Simulation summary

SnMn2AcO6 (#1) | r²SCAN+U | separation of the two highest valence bands in the VBM spin channel: 0.13 eV
Tl2NiHfO6 (R3) | r²SCAN+U | separation of the two highest valence bands in the VBM spin channel: 0.07 eV
VPaO4F (#12) | DFT (r2SCAN) | separation of the two highest valence bands in the VBM spin channel: 2.67 eV
Cu3MnS4 (P-43m) | DFT (r2SCAN) | separation of the two highest valence bands in the VBM spin channel: 0.07 eV
GdBaLiS3 (#63) | DFT (r2SCAN) | separation of the two highest valence bands in the VBM spin channel: 0.00 eV
Fe4SrBaO8 (#36) | r²SCAN+U | separation of the two highest valence bands in the VBM spin channel: 0.00 eV
CaIn2CrF6 (Pmmn) | r²SCAN+U | separation of the two highest valence bands in the VBM spin channel: 0.00 eV
HgBaF6 (#166) | DFT (r2SCAN) | separation of the two highest valence bands in the VBM spin channel: 0.00 eV
Zn2Fe3RhO8 (R-3m) | r²SCAN+U | separation of the two highest valence bands in the VBM spin channel: 0.00 eV
PuLaRb2O6 (#225) | DFT (r2SCAN) | separation of the two highest valence bands in the VBM spin channel: 0.00 eV
MoOCl3 (P21/c) | r²SCAN+U+rVV10 | separation of the two highest valence bands in the VBM spin channel: 0.13 eV
U2AgNa3Te6 (#12) | r²SCAN+rVV10 | separation of the two highest valence bands in the VBM spin channel: 0.00 eV
Rb2NaPuOF5 (I4mm) | DFT (r2SCAN) | separation of the two highest valence bands in the VBM spin channel: 0.11 eV | separation of the valence-band edges of the two spin channels: 1.90 eV
ScPtF6 (#2) | DFT (r2SCAN) | separation of the two highest valence bands in the VBM spin channel: 0.88 eV
Cu3P2Se8 (#164) | r²SCAN+rVV10 | separation of the two highest valence bands in the VBM spin channel: 0.02 eV
triplite-type Co2(PO4)F (C2/c) | r²SCAN+U | separation of the two highest valence bands in the VBM spin channel: 0.01 eV